We ran r²SCAN on CaMgGe2O6 in C2/c and found that its Ge 4s orbital occupancy per atom is 0.5, its occupied Ge 4s band centre relative to the VBM is -7.26 eV, its Ge 4p orbital occupancy per atom is 1.0, its occupied Ge 4p band centre relative to the VBM is -4.11 eV, its O 2p orbital occupancy per atom is 5.2 and its occupied O 2p band centre relative to the VBM is -2.41 eV. We ran HSE06 on CrTaF6 in Fm-3m and found that its highest Cr on-site moment magnitude within atom-centered spheres is 3.98 μB. When Fe<sub>2</sub>GeP in No. 14 is calculated with r²SCAN (remark: metallic, and in good metals electrons carry most of the heat), the K/G is 1.47, the longitudinal sound velocity v<sub>L</sub> is 6.21 km s⁻¹, the shear wave velocity is 3.71 km s⁻¹, the average speed of sound is 4.10 km s⁻¹, the Debye temperature is 527 K and the κ<sub>ph</sub>,min is 1.4 W/mK. We ran r²SCAN + SOC on tetragonal CsAuBr3 perovskite (remark: The undoped crystal's own electrons and holes change the coefficient by 10 μV/K or more up to 10¹⁹ per cm³ at 600 K and up to 10¹⁹ at 900 K, and the second set's often at heavier doping and lower temperature too. Those values hang on the gap, and on giving electrons and holes the same relaxation time. r2SCAN usually makes a gap too narrow. HSE06 gives these bands a gap of 0.72 eV) and found that its S<sub>a</sub> (undoped, 300 K) is -56 μV/K, its S<sub>a</sub> (undoped, 600 K) is -36 μV/K, its S<sub>a</sub> (undoped, 900 K) is -25 μV/K, its intrinsic c-axis thermopower at 300 K is 844 μV/K, its intrinsic c-axis thermopower at 600 K is 515 μV/K and its intrinsic c-axis thermopower at 900 K is 395 μV/K. We ran r²SCAN on Sr<sub>2</sub>Pt<sub>4</sub>AuAs<sub>3</sub> in No. 115 and found that its N(E<sub>F</sub>) is 0.40 per eV per atom. We ran r²SCAN+rVV10 on ordered Rb0.5K0.5InCl4 in I-4 and found that its ΔH<sub>f</sub> is -1.75 eV per atom. When CsSiH in P21/m is calculated with GGA-PBEsol, the calculated bandgap is 0.30 eV. We ran r²SCAN on Sr4N2HBr in R-3m and found that its average on-site IFC (Sr) is 98 N/m, its average on-site IFC (N) is 90 N/m, its average on-site IFC (H) is 22 N/m and its average on-site IFC (Br) is 49 N/m. When ZrH2Po in R3m is calculated with r²SCAN shifted to the HSE06 gap, the calculated E<sub>onset</sub> − E<sub>g</sub> is 0.59 eV, the optical absorption edge at 10 μm⁻¹ (direct transitions only) is 1.07 eV, the direct optical absorption coefficient α at λ = 589 nm is 34 per μm and the ideal solar cell efficiency for a 0.5 μm thick absorber with direct absorption only is 7.8 %. We ran r²SCAN on Ag2PdO2 in C2/m and found that its calculated direct-gap volume deformation potential a<sub>V</sub> is -1.60 eV and its bulk modulus is 93.6 GPa. When thallium(III) selenide in No. 15 is calculated with optB86b-vdW, the mass density is 7.78 g/cc and the energy relative to competing phases is 0 meV atom⁻¹. When Heusler Co<sub>2</sub>FeSi (uniaxial [001] strain of -3.6%) is calculated with HSE06, the softest optical mode frequency at q = 0 (negative if unstable) is 254.7 cm-1. We ran r²SCAN+rVV10 on the VCr<sub>2</sub>Mn<sub>3</sub> (110) surface in No. 123 (9.9-Å-thick slab) and found that its calculated bandgap is 0.00 eV. We ran r²SCAN on BaPdRhO6 in P312, no. 149 and found that its electric field gradient V<sub>zz</sub> at Ba is -12.6 ×10²¹ V/m², its EFG asymmetry parameter η at the Ba site is 0.00, its abs(C<sub>Q</sub>) for Ba is 72.1 MHz, its position of the highest-frequency peak in the barium NQR spectrum is 36.0 MHz, its electric field gradient V<sub>zz</sub> at Rh is 4.25 ×10²¹ V/m² and its EFG asymmetry parameter η at the Rh site is 0.00. When a neutral N vacancy (next to 3 Nb and 3 Ta) in ZrTa2NbN4 in P-6m2 (32-atom cell) is calculated with HISS, the D(E) averaged from about 0.4 eV below to about 0.4 eV above E<sub>F</sub> is 0.265 states/eV per atom. When Nb<sub>2</sub>(PO<sub>4</sub>)<sub>3</sub> in No. 15 is calculated with r²SCAN, the Nb 4d orbital occupancy per atom is 2.5, the occupied Nb 4d band center relative to the Fermi level is -6.73 eV, the P 3p orbital occupancy per atom is 1.0, the occupied P 3p band center relative to the Fermi level is -8.67 eV, the O 2p orbital occupancy per atom is 4.8 and the occupied O 2p band center relative to the Fermi level is -6.31 eV.